When W2Co (space group I4/mcm) is calculated with N12, the frequency of the lowest Γ-point optical mode (negative values denote imaginary frequencies) is 66.26 1/cm.
We ran PET-OMat-S+D3(BJ) (machine-learned potential) on CH6BF4N3 (space group R3m) and found that its frequency of the lowest Γ-point optical mode (negative values denote imaginary frequencies) is 75.50 1/cm.
When indium(I) chloride (space group Cmcm) (-0.75% biaxial strain in the (001) plane) is calculated with r2SCAN meta-GGA, the frequency of the lowest Γ-point optical mode (negative values denote imaginary frequencies) is 22.07 1/cm, the average ε∞ is 5.948 and the n∞ (orientational average) is 2.439.
We ran DFT (PBEsol) on ZnS (space group R3m) (on the lattice of ZnSe) and found that its frequency of the lowest Γ-point optical mode (negative values denote imaginary frequencies) is 43.07 1/cm, its average ε∞ is 6.261 and its n∞ (orientational average) is 2.502. Measurements on unstrained ZnS (phase not stated) find an electronic permittivity of 5.13 (single crystal, square of refractive index extrapolated to long wavelength, prism refraction) and a refractive index of 2.3 (visible spectrum).
We ran PET-MAD-S 1.6 (machine-learned potential) on ordered MgS0.2Te0.8 (space group R3m) and found that its frequency of the lowest Γ-point optical mode (negative values denote imaginary frequencies) is 25.81 1/cm, its orientation-averaged phonon thermal conductivity at 300 K is 7.729 W/m-K, its in-plane (⊥ c) lattice thermal conductivity at 300 K is 8.684 W/m-K and its mean phonon thermal conductivity κph at 300 K, excluding phonon-isotope scattering is 8.029 W/m-K.
When PtIr2Cu3 (space group P-6m2) (+2.25% biaxial strain in the (0001) plane, other dimensions held) is calculated with HSE06 hybrid DFT, the frequency of the lowest Γ-point optical mode (negative values denote imaginary frequencies) is 37.53 1/cm.
When Na2SnGeI6 (space group R3) is calculated with PET-MAD-S 1.6 (machine-learned potential), the frequency of the lowest Γ-point optical mode (negative values denote imaginary frequencies) is 26.59 1/cm.
When CdAgPO4 (space group I-4) is calculated with MACE-MPA-0 (machine-learned potential), the frequency of the lowest Γ-point optical mode (negative values denote imaginary frequencies) is 35.10 1/cm.
We ran HSE06 hybrid DFT on Ni4ZnSb (space group C2/m) and found that its frequency of the lowest Γ-point optical mode (negative values denote imaginary frequencies) is 46.63 1/cm.
We ran DFT (PBEsol) on YScAg2Ge2 (space group P3m1) and found that its frequency of the lowest Γ-point optical mode (negative values denote imaginary frequencies) is 85.19 1/cm.
When K2HfTeO6 (space group Fm-3m) (+2.4% uniaxial strain along [001]) is calculated with r2SCAN meta-GGA, the frequency of the lowest Γ-point optical mode (negative values denote imaginary frequencies) is 129.8 1/cm, the average ε∞ is 3.881, the n∞ (orientational average) is 1.970 and the birefringence Δn (ne − no) is 0.009.
We ran r²SCAN+D3(BJ) on SnTiTe4 (space group P2/m) (at 1.5 GPa) and found that its frequency of the lowest Γ-point optical mode (negative values denote imaginary frequencies) is 49.35 1/cm.
We ran HSE06+D3(BJ) on MgVI4 (space group R-3m) (+1.2% uniaxial strain along [11-20]) and found that its frequency of the lowest Γ-point optical mode (negative values denote imaginary frequencies) is 21.45 1/cm.
We ran DFT (PBEsol) on HfTiNS (space group R3m) and found that its frequency of the lowest Γ-point optical mode (negative values denote imaginary frequencies) is 184.9 1/cm, its ρab (phonon-limited, 300 K) is 29.95 μΩ cm, its phonon-limited electrical resistivity ρc at 300 K is 25.72 μΩ cm, its EPC constant λ is 0.695 and its electronic MFP λe (T = 300 K) is 3.480 nm.
We ran DFT (PBEsol) on InGa2AlSb4 (space group Amm2) and found that its frequency of the lowest Γ-point optical mode (negative values denote imaginary frequencies) is 32.53 1/cm, its orientation-averaged phonon thermal conductivity at 300 K is 12.91 W/m-K and its mean phonon thermal conductivity κph at 300 K, excluding phonon-isotope scattering is 13.04 W/m-K.
When cooperite (platinum(II) sulfide) (-1% uniaxial strain along [100]) is calculated with rev-vdW-DF2, the frequency of the lowest Γ-point optical mode (negative values denote imaginary frequencies) is 103.5 1/cm.
We ran DFT (PBEsol) on Al5P2As3 (space group Cm) (at 6 GPa) and found that its frequency of the lowest Γ-point optical mode (negative values denote imaginary frequencies) is 75.06 1/cm.
When orthorhombic BaSi2 (space group Pnma) (-3% uniaxial strain along [010], other dimensions held) is calculated with r2SCAN meta-GGA, the frequency of the lowest Γ-point optical mode (negative values denote imaginary frequencies) is 54.93 1/cm.
When CuIn2AsS2 (space group I-4m2) is calculated with r2SCAN meta-GGA, the frequency of the lowest Γ-point optical mode (negative values denote imaginary frequencies) is 48.56 1/cm and the in-plane (⊥ c) lattice thermal conductivity at 300 K is 6.727 W/m-K.
When ordered Sc0.5In0.5N (space group Pmmn) is calculated with PET-OMAD-S (machine-learned potential), the frequency of the lowest Γ-point optical mode (negative values denote imaginary frequencies) is 115.1 1/cm, the orientation-averaged phonon thermal conductivity at 300 K is 10.16 W/m-K and the mean phonon thermal conductivity κph at 300 K, excluding phonon-isotope scattering is 10.16 W/m-K.
We ran DFT (PBEsol) on CrB-type nickel monoboride and found that its frequency of the lowest Γ-point optical mode (negative values denote imaginary frequencies) is 207.7 1/cm.
We ran SevenNet-0+D3(BJ) (machine-learned potential) on HfPdGe (space group F-43m) and found that its frequency of the lowest Γ-point optical mode (negative values denote imaginary frequencies) is 146.2 1/cm.
We ran DFT (PBEsol) on RbK4AuAs2 (space group R-3m) and found that its frequency of the lowest Γ-point optical mode (negative values denote imaginary frequencies) is 43.21 1/cm.
When ordered CdS0.25Se0.75 (space group Pmn21) (at 4.5 GPa) is calculated with HSE06 hybrid DFT, the frequency of the lowest Γ-point optical mode (negative values denote imaginary frequencies) is 28.06 1/cm.